Calculated properties

compound & symmetry & functional & result \\
\hline
Cu$_2$AsSe$_2$S & Cmc2$_1$ & r²SCAN & unscreened intraband plasma energy 2.35 eV; minimum principal-axis bare plasma energy ħω_p,min 1.74 eV; lowest volume plasmon energy E$_p$ 8.21 eV; solar absorptance of an opaque sample 70 %; luminous transmittance of a 10 nm thick film 58 %; hyperbolic window width 0.00 eV \\
Cu$_2$AuZn$_5$ & Fmmm & r²SCAN & unscreened intraband plasma energy 8.65 eV; minimum principal-axis bare plasma energy ħω_p,min 8.58 eV; lowest volume plasmon energy E$_p$ 11.79 eV; Q$_{LSP}$ (−ε′/ε″) at 633 nm 0.93; solar absorptance of an opaque sample 21 %; luminous transmittance of a 10 nm thick film 22 % \\
MgRhAuIn & P4mm & r²SCAN & unscreened intraband plasma energy 5.91 eV; minimum principal-axis bare plasma energy ħω_p,min 5.55 eV; lowest volume plasmon energy E$_p$ 13.00 eV; Q$_{LSP}$ (−ε′/ε″) at 633 nm 0.91; solar absorptance of an opaque sample 33 %; luminous transmittance of a 10 nm thick film 39 % \\
Y3TaPd12 & P4/mmm & r²SCAN & unscreened intraband plasma energy 3.43 eV; lowest volume plasmon energy E$_p$ 9.55 eV; solar absorptance of an opaque sample 48 %; luminous transmittance of a 10 nm thick film 16 %; hyperbolic window width 0.00 eV; ⟨ε$_2$^inter⟩ (800–2500 nm) 13 \\
Mo3C2 & R-3c & r²SCAN & unscreened intraband plasma energy 4.61 eV; minimum principal-axis bare plasma energy ħω_p,min 4.55 eV; Q$_{LSP}$ (−ε′/ε″) at 633 nm 0.07; solar absorptance of an opaque sample 37 %; luminous transmittance of a 10 nm thick film 17 %; hyperbolic window width 0.00 eV \\
Y$_6$AsN$_2$S$_2$ & C2/m & r²SCAN & unscreened intraband plasma energy 3.00 eV; minimum principal-axis bare plasma energy ħω_p,min 2.48 eV; lowest volume plasmon energy E$_p$ 12.70 eV; Q$_{LSP}$ (−ε′/ε″) at 633 nm 0.04; solar absorptance of an opaque sample 58 %; luminous transmittance of a 10 nm thick film 58 % \\
SrLa$_3$Rh$_8$ & R3m & r²SCAN & unscreened intraband plasma energy 3.72 eV; minimum principal-axis bare plasma energy ħω_p,min 3.55 eV; lowest volume plasmon energy E$_p$ 9.91 eV; Q$_{LSP}$ (−ε′/ε″) at 633 nm 0.47; solar absorptance of an opaque sample 37 %; luminous transmittance of a 10 nm thick film 25 % \\
Hf4SiC2Sb & P-6m2 & r²SCAN & unscreened intraband plasma energy 4.90 eV; minimum principal-axis bare plasma energy ħω_p,min 3.51 eV; lowest volume plasmon energy E$_p$ 19.73 eV; Q$_{LSP}$ (−ε′/ε″) at 633 nm 0.05; solar absorptance of an opaque sample 43 %; luminous transmittance of a 10 nm thick film 28 % \\
MgPtZn & Imma & r²SCAN & unscreened intraband plasma energy 5.96 eV; minimum principal-axis bare plasma energy ħω_p,min 4.24 eV; lowest volume plasmon energy E$_p$ 12.07 eV; Q$_{LSP}$ (−ε′/ε″) at 633 nm 0.78; solar absorptance of an opaque sample 34 % \\
Rh$_4$PtGa & Cmmm & r²SCAN & unscreened intraband plasma energy 4.92 eV; minimum principal-axis bare plasma energy ħω_p,min 3.88 eV; lowest volume plasmon energy E$_p$ 21.87 eV; Q$_{LSP}$ (−ε′/ε″) at 633 nm 0.69; solar absorptance of an opaque sample 26 %; luminous transmittance of a 10 nm thick film 14 % \\
La2Pd9Al16 & Immm & r²SCAN & unscreened intraband plasma energy 4.28 eV; minimum principal-axis bare plasma energy ħω_p,min 2.61 eV; lowest volume plasmon energy E$_p$ 15.53 eV; Q$_{LSP}$ (−ε′/ε″) at 633 nm 0.25; solar absorptance of an opaque sample 39 %; luminous transmittance of a 10 nm thick film 28 % \\
PdRh$_2$Te$_2$ & Ibam & r²SCAN & unscreened intraband plasma energy 3.03 eV; minimum principal-axis bare plasma energy ħω_p,min 2.66 eV; lowest volume plasmon energy E$_p$ 18.65 eV; Q$_{LSP}$ (−ε′/ε″) at 633 nm 0.07; solar absorptance of an opaque sample 41 %; luminous transmittance of a 10 nm thick film 22 % \\
AuZn3 & Pmmn & r²SCAN & unscreened intraband plasma energy 8.08 eV; minimum principal-axis bare plasma energy ħω_p,min 7.58 eV; lowest volume plasmon energy E$_p$ 12.29 eV; Q$_{LSP}$ (−ε′/ε″) at 633 nm 0.27; solar absorptance of an opaque sample 25 %; luminous transmittance of a 10 nm thick film 15 % \\
Ca$_3$Au$_3$Zn$_2$ & Cmcm & r²SCAN & unscreened intraband plasma energy 3.89 eV; minimum principal-axis bare plasma energy ħω_p,min 2.99 eV; lowest volume plasmon energy E$_p$ 3.95 eV; extent of the optically clear region above the plasmon energy 0.00 eV; Q$_{LSP}$ (−ε′/ε″) at 633 nm 0.91; solar absorptance of an opaque sample 30 % \\
Y2Pd2Si3 & Cmcm & r²SCAN & unscreened intraband plasma energy 2.68 eV; minimum principal-axis bare plasma energy ħω_p,min 2.10 eV; lowest volume plasmon energy E$_p$ 16.03 eV; solar absorptance of an opaque sample 49 %; luminous transmittance of a 10 nm thick film 26 %; hyperbolic window width 0.00 eV \\
Au$_2$Zn$_4$Ga & C2/m & r²SCAN & unscreened intraband plasma energy 6.67 eV; minimum principal-axis bare plasma energy ħω_p,min 6.04 eV; lowest volume plasmon energy E$_p$ 11.93 eV; Q$_{LSP}$ (−ε′/ε″) at 633 nm 0.43; solar absorptance of an opaque sample 27 %; luminous transmittance of a 10 nm thick film 14 % \\
HgIn$_4$SnS$_8$ & R3m & r²SCAN & unscreened intraband plasma energy 1.84 eV; minimum principal-axis bare plasma energy ħω_p,min 1.76 eV; lowest volume plasmon energy E$_p$ 15.83 eV; interband absorption onset energy 0.48 eV; solar absorptance of an opaque sample 77 %; luminous transmittance of a 10 nm thick film 70 % \\
Ti$_6$BiN & R-3m & r²SCAN & unscreened intraband plasma energy 2.55 eV; minimum principal-axis bare plasma energy ħω_p,min 2.23 eV; lowest volume plasmon energy E$_p$ 16.01 eV; solar absorptance of an opaque sample 44 %; luminous transmittance of a 10 nm thick film 17 %; hyperbolic window width 0.00 eV \\
Ba$_3$Bi$_2$InO$_9$ & P-3m1 & r²SCAN & unscreened intraband plasma energy 2.68 eV; minimum principal-axis bare plasma energy ħω_p,min 1.76 eV; lowest volume plasmon energy E$_p$ 1.33 eV; interband absorption onset energy 2.61 eV; extent of the optically clear region above the plasmon energy 1.28 eV; solar absorptance of an opaque sample 73 % \\
Ba$_3$Ir$_2$O$_7$ & I4/mmm & r²SCAN & unscreened intraband plasma energy 2.68 eV; minimum principal-axis bare plasma energy ħω_p,min 0.18 eV; lowest volume plasmon energy E$_p$ 1.35 eV; extent of the optically clear region above the plasmon energy 0.79 eV; solar absorptance of an opaque sample 72 %; luminous transmittance of a 10 nm thick film 81 % \\
Rh$_2$PdZn$_3$ & Cmmm & r²SCAN & unscreened intraband plasma energy 5.76 eV; minimum principal-axis bare plasma energy ħω_p,min 5.52 eV; lowest volume plasmon energy E$_p$ 18.59 eV; Q$_{LSP}$ (−ε′/ε″) at 633 nm 0.12; solar absorptance of an opaque sample 39 %; luminous transmittance of a 10 nm thick film 27 % \\
AgGa6Al12 & R-3 & r²SCAN & unscreened intraband plasma energy 6.50 eV; minimum principal-axis bare plasma energy ħω_p,min 6.10 eV; lowest volume plasmon energy E$_p$ 14.72 eV; Q$_{LSP}$ (−ε′/ε″) at 633 nm 1.8; solar absorptance of an opaque sample 12 %; luminous transmittance of a 10 nm thick film 9 % \\
Hf$_2$V$_3$Mo & R-3m & r²SCAN & unscreened intraband plasma energy 3.44 eV; minimum principal-axis bare plasma energy ħω_p,min 3.24 eV; lowest volume plasmon energy E$_p$ 19.47 eV; solar absorptance of an opaque sample 37 %; luminous transmittance of a 10 nm thick film 11 %; hyperbolic window width 0.00 eV \\
ordered Hf$_{0.5}$Ti$_{0.5}$Zn & P4/mmm & r²SCAN & unscreened intraband plasma energy 4.56 eV; minimum principal-axis bare plasma energy ħω_p,min 3.59 eV; lowest volume plasmon energy E$_p$ 14.73 eV; Q$_{LSP}$ (−ε′/ε″) at 633 nm 0.06; solar absorptance of an opaque sample 44 %; luminous transmittance of a 10 nm thick film 28 % \\